DFT results

r²SCAN run on ordered Mg0.25Zn0.75Se [I-42m] finished: rms displacement along one axis at 0 K (Mg) = 0.059 Å, rms displacement along one axis at 0 K (Zn) = 0.049 Å, rms displacement along one axis at 0 K (Se) = 0.043 Å
r²SCAN run on MgAg2Sb [I4/mmm] finished: volume = 20.0 Å³/atom
r²SCAN+rVV10 run on C12H11ClN4O [P-1] finished: field gradient Vzz (O) = -17.2 ×10²¹ V/m², field gradient's asymmetry (O) = 0.11, quadrupole coupling size (O) = 10.6 MHz, highest NQR line (O) = 3.18 MHz, field gradient Vzz (Cl) = 34.0 ×10²¹ V/m², field gradient's asymmetry (Cl) = 0.17
r²SCAN run on Ga2CaP2 [P63/mmc] finished: electrons per atom (filled shells, Ga 4s) = 1.1, band centre from the valence band top (filled shells, Ga 4s) = -7.74 eV, electrons per atom (filled shells, Ga 4p) = 1.9, electrons per atom (filled shells, P 3p) = 4.1, band centre from the valence band top (filled shells, P 3p) = -3.78 eV
r²SCAN+rVV10 run on Ba4Ta2O9 (10-10) [P63/m] on top of CsCl (110) [Pm-3m] finished: work of separation = 0.47 J/m², shortest distance across = 2.81 Å, interface dipole = 0.12 eV
rVV10 run on BaSbSe2F [P21/c] finished: shear modulus (Hill average) = 8.61 GPa, Young's modulus (Hill average) = 23.41 GPa, Poisson's ratio (Hill average) = 0.360
r²SCAN run on NiCoMn2 [P4/mmm] finished: electrons per atom (filled shells, Mn 3d) = 5.7, band centre from the Fermi level (filled shells, Mn 3d) = -2.11 eV, electrons per atom (filled shells, Co 3d) = 7.9, band centre from the Fermi level (filled shells, Co 3d) = -1.63 eV, electrons per atom (filled shells, Ni 3d) = 8.8, band centre from the Fermi level (filled shells, Ni 3d) = -2.39 eV
r²SCAN + SOC run on lanthanum tantalum oxynitride (LaTaON2) [Fmmm] (remark: The undoped crystal's own electrons and holes change the coefficient by 10 μV/K or more up to 10¹⁹ per cm³ at 900 K, and the second set's often at heavier doping and lower temperature too. Those values hang on the gap, and on giving electrons and holes the same relaxation time. r2SCAN usually makes a gap too narrow. HSE06 gives these bands a gap of 1.60 eV) finished: undoped Seebeck coefficient (a, 600 K) = -824 μV/K, undoped Seebeck coefficient (a, 900 K) = -588 μV/K, undoped Seebeck coefficient (b, 600 K) = -257 μV/K, undoped Seebeck coefficient (b, 900 K) = -188 μV/K, undoped Seebeck coefficient (c, 600 K) = -482 μV/K, undoped Seebeck coefficient (c, 900 K) = -336 μV/K
r²SCAN+rVV10 run on C10H8CdCl2I2N2 [P21/c] finished: field gradient Vzz (I) = -21.8 ×10²¹ V/m², field gradient's asymmetry (I) = 0.13, quadrupole coupling size (I) = 363 MHz, highest NQR line (I) = 108 MHz, field gradient Vzz (Cl) = 35.8 ×10²¹ V/m², field gradient's asymmetry (Cl) = 0.10
r²SCAN run on Sn3Ti2 [Cmce] finished: formation energy = -0.30 eV/atom
r²SCAN run on Zn7Rh3 [C2/m] finished: reflectance (450 nm) = 41 %, reflectance (550 nm) = 48 %, reflectance (633 nm) = 54 %, reflectance (650 nm) = 55 %
r²SCAN+rVV10 run on Bi2CuPtBa [P21/m] finished: field gradient Vzz (Ba) = 4.57 ×10²¹ V/m², field gradient's asymmetry (Ba) = 0.06, quadrupole coupling size (Ba) = 26.1 MHz, highest NQR line (Ba) = 13.1 MHz, field gradient Vzz (Cu) = 0.67 ×10²¹ V/m², field gradient's asymmetry (Cu) = 0.98